formula  symmetry  method  result
ZrBa2Se4  I4/mmm  vdW-DF3-opt2  conventional cell volume 434.3 Å³; number of formula units Z 2
InZnLu  P63mc  DFT-r2SCAN  conventional cell volume (Z = 2) 128.5 Å³
Mo4Ir  I4/m  MS1  volume of the unit cell 152.9 Å³; number of atoms in the cell 10
NbLi2AsO6  R-3  DFT-PBE  unit cell volume (hexagonal axes) 296.1 Å³; number of atoms in the cell 30
Co3Hf  Fm-3m  DFT-r2SCAN  unit cell volume (16 atoms) 214.4 Å³; volume per atom 13.40 Å³
Fe2Si3  P-4c2  DFT-r2SCAN  cell volume V 234.2 Å³; number of formula units Z 4
MgLa  Imma  DFT-PBEsol  volume of the unit cell (Z = 4) 233.9 Å³
TiZrC2  P4/mmm  DFT-r2SCAN  conventional cell volume 46.87 Å³; number of formula units Z 1